We ran r2SCAN+rVV10 on CaFI/MoTe2 bilayer and found that its interfacial binding energy (E_b) is 12.3 meV/Å², its interlayer spacing is 3.90 Å and its interfacial dipole step ΔV is -0.108 eV. When GaS/ZrSe2 bilayer is calculated with r2SCAN+rVV10, the interfacial binding energy (E_b) is 13.13 meV/Å², the interlayer spacing is 3.469 Å and the interfacial dipole step ΔV is -0.091 eV. We ran r2SCAN+rVV10 on TeO2/MoS2 bilayer and found that its interfacial binding energy (E_b) is 16.5 meV/Å², its interlayer spacing is 3.12 Å and its interfacial dipole step ΔV is -0.0895 eV. We ran r2SCAN+rVV10 on Mo0.5W0.5Se2 on WSSe and found that its interfacial binding energy (E_b) is 17.67 meV/Å², its interlayer spacing is 3.538 Å and its interfacial dipole step ΔV is 0.036 eV. When HfS2/WSTe bilayer is calculated with r2SCAN+rVV10 (remark: unreliable, as it has next to no gap), the interfacial binding energy (E_b) is 16.78 meV/Å², the interlayer spacing is 3.625 Å and the interfacial dipole step ΔV is 0.638 eV. We ran r2SCAN+rVV10 on In2Se3-tet/SnS2 bilayer and found that its interfacial binding energy (E_b) is 11.8 meV/Å², its interlayer spacing is 3.52 Å and its interfacial dipole step ΔV is -0.0222 eV. When InOCl/PbI2 bilayer is calculated with r2SCAN+rVV10, the interfacial binding energy (E_b) is 7.75 meV/Å², the interlayer spacing is 3.53 Å and the interfacial dipole step ΔV is 0.00764 eV. When GaGeTe on HfS2 is calculated with r2SCAN+rVV10, the interfacial binding energy (E_b) is 13.6 meV/Å², the interlayer spacing is 3.57 Å and the interfacial dipole step ΔV is -0.171 eV. We ran r2SCAN+rVV10 on ZrSSe/HfSe2 bilayer and found that its interfacial binding energy (E_b) is 13.8 meV/Å², its interlayer spacing is 3.43 Å and its interfacial dipole step ΔV is 0.0315 eV. When Bi2Se3/InSe bilayer is calculated with r2SCAN+rVV10, the interfacial binding energy (E_b) is 12.6 meV/Å², the interlayer spacing is 3.40 Å and the interfacial dipole step ΔV is -0.00917 eV. When BiOCl/ZrS2 bilayer is calculated with r2SCAN+rVV10, the interfacial binding energy (E_b) is 12.1 meV/Å², the interlayer spacing is 3.27 Å and the interfacial dipole step ΔV is -0.0707 eV. We ran r2SCAN+rVV10 on Bi2Se3/HfNBr bilayer and found that its interfacial binding energy (E_b) is 13.27 meV/Å² and its interlayer spacing is 3.439 Å. We ran r2SCAN+rVV10 on WTeSe/SnS bilayer and found that its interfacial binding energy (E_b) is 19.4 meV/Å², its interlayer spacing is 3.39 Å and its interfacial dipole step ΔV is 0.0390 eV. We ran r2SCAN+rVV10 on MoS2/SnS2 bilayer and found that its interfacial binding energy (E_b) is 14.89 meV/Å², its interlayer spacing is 3.392 Å and its interfacial dipole step ΔV is 0.04 eV. When MoTe2 on phosphorene is calculated with r2SCAN+rVV10, the interfacial binding energy (E_b) is 18.92 meV/Å², the interlayer spacing is 3.64 Å and the interfacial dipole step ΔV is -0.124 eV. We ran r2SCAN+rVV10 on Bi2Te2S/WSe2 bilayer and found that its interfacial binding energy (E_b) is 15.42 meV/Å² and its interlayer spacing is 3.634 Å. We ran r2SCAN+rVV10 on SnSe2 on ZrSe2 and found that its interfacial binding energy (E_b) is 13.29 meV/Å², its interlayer spacing is 3.431 Å and its interfacial dipole step ΔV is -0.058 eV. When MoSi2N4/SnS2 bilayer is calculated with r2SCAN+rVV10, the interfacial binding energy (E_b) is 16.06 meV/Å², the interlayer spacing is 3.365 Å and the interfacial dipole step ΔV is -0.088 eV. When AlOCl/PtSTe bilayer is calculated with r2SCAN+rVV10, the interfacial binding energy (E_b) is 11.3 meV/Å², the interlayer spacing is 3.72 Å and the interfacial dipole step ΔV is -0.126 eV. We ran r2SCAN+rVV10 on MoSTe/MoTeSe bilayer and found that its interfacial binding energy (E_b) is 17.89 meV/Å², its interlayer spacing is 3.70 Å and its interfacial dipole step ΔV is -0.141 eV. We ran r2SCAN+rVV10 on HfS2/TeO2 bilayer and found that its interfacial binding energy (E_b) is 14.48 meV/Å², its interlayer spacing is 3.049 Å and its interfacial dipole step ΔV is 0.047 eV. We ran r2SCAN+rVV10 on PtSeTe/HfSe2 bilayer (remark: unreliable, as it has next to no gap) and found that its interfacial binding energy (E_b) is 14.3 meV/Å², its interlayer spacing is 3.61 Å and its interfacial dipole step ΔV is -0.150 eV. When HfS3/GeH bilayer is calculated with r2SCAN+rVV10 (remark: unreliable, as it has next to no gap), the interfacial binding energy (E_b) is 10.00 meV/Å², the interlayer spacing is 2.598 Å and the interfacial dipole step ΔV is -0.04 eV. When PtTe2/PtS2 bilayer is calculated with r2SCAN+rVV10, the interfacial binding energy (E_b) is 14.77 meV/Å², the interlayer spacing is 3.545 Å and the interfacial dipole step ΔV is -0.197 eV. When SnS/PtS2 bilayer is calculated with r2SCAN+rVV10, the interfacial binding energy (E_b) is 19.7 meV/Å², the interlayer spacing is 3.18 Å and the interfacial dipole step ΔV is -0.403 eV.